DFT results

Compound; Symmetry; System; Theory; Wavenumber of the lowest-lying optical phonon at the Brillouin zone centre (negative if imaginary) [cm^-1]
Cr3Si-type V3Pt; -; +1.6% biaxial strain in the (001) plane; DFT-r2SCAN; 87.28
monoclinic ZnPb3S4; No. 12; -; DFT-PBEsol; -79.36